Computed values

[PBE] potassium cadmium oxide K2Cd2O3 (space group P2_1/c, #14): cell volume V (Z = 2) = 266.1 Å³, volume per atom = 19.01 Å³
[Stillinger-Weber (force field)] wurtzite ZnTe (space group P6_3mc, #186): cell volume V (4 atoms) = 113.5 Å³
[r2SCAN-L] Ti2C (space group P-3m1): cell volume V (Z = 1) = 39.71 Å³, volume per atom = 13.24 Å³
[r2SCAN] Ba2Ru2ZnSb4 (space group P-4m2): cell volume V = 240.7 Å³, number of atoms in the cell = 9
[SevenNet-0 (machine-learned potential)] Pd4FeNi4 intermetallic (space group I4/mmm, #139): cell volume V = 234.7 Å³, number of atoms in the cell = 18
[AM05] ScHfRuCu intermetallic (space group F-43m, #216): cell volume V = 261.5 Å³, number of formula units Z = 4
[r2SCAN+U+rVV10] rubidium potassium manganese chloride RbKMnCl6 (space group P312, #149): cell volume V = 283.1 Å³, number of atoms in the cell = 9
[r2SCAN] Ag2GeTe2Se (space group Cmc2_1, #36): cell volume V (24 atoms) = 705.5 Å³
[SOGGA] YMg2La (space group Fm-3m): cell volume V = 449.2 Å³, number of formula units Z = 4
[PBEsol] cadmium telluride CdTe (space group P6_3mc, #186): cell volume V = 406.3 Å³, number of atoms in the cell = 12, volume per atom = 33.86 Å³
[PET-OMat-S (machine-learned potential)] Ag3In2 intermetallic (space group Fddd, #70): cell volume V (40 atoms) = 836.1 Å³
[r2SCAN+rVV10] manganese cobalt phosphide Mn3CoP3 (space group Cmcm, #63): cell volume V = 366.5 Å³, number of formula units Z = 4, volume per atom = 13.09 Å³
[MACE-MPA-0 (machine-learned potential)] strontium zirconium ruthenium oxide Sr2ZrRuO6 (space group Fm-3m, #225): cell volume V (40 atoms) = 544.1 Å³
[AM05] strontium aluminum oxide SrAl2O4 (space group P2_1/m, #11): cell volume V (14 atoms) = 156.0 Å³, volume per atom = 11.14 Å³
[PET-OMat-S (machine-learned potential)] lithium niobium vanadium telluride Li2NbVTe4 (space group P-6m2, #187): cell volume V (Z = 1) = 180.9 Å³
[r2SCAN] Ag7Te2Se2 (space group Cm, #8): cell volume V (22 atoms) = 530.9 Å³
[PET-OMat-S (machine-learned potential)] CoNiGeSi (space group Pmm2, #25) (remark: doubtful: it relaxed to a cell whose proportions differ from the given one's by over 8%): cell volume V (Z = 1) = 49.12 Å³
[r2SCAN+rVV10] Tb4CoFeAlCrO12 (space group P-1, #2): cell volume V = 212.6 Å³, number of atoms in the cell = 20
[PBEsol] La2O2Te (space group I4/mmm, #139): cell volume V = 215.8 Å³, number of formula units Z = 2, volume per atom = 21.58 Å³
[r2SCAN] zirconium palladium silicide ZrPdSi (space group P-62m, #189): cell volume V (Z = 3) = 148.3 Å³
[MACE-MPA-0 (machine-learned potential)] Ga6N2P3As (space group P3m1, #156): cell volume V = 217.0 Å³, number of formula units Z = 1
[TM] zirconium vanadium indium carbide Zr3VIn2C2 (space group P3m1, #156): cell volume V = 134.7 Å³, number of formula units Z = 1
[HSE06] CaZnSn intermetallic (space group F-43m, #216): cell volume V (Z = 4) = 328.8 Å³
[RPBE] CaSO4 (space group F-43m, #216): cell volume V = 637.8 Å³, number of atoms in the cell = 24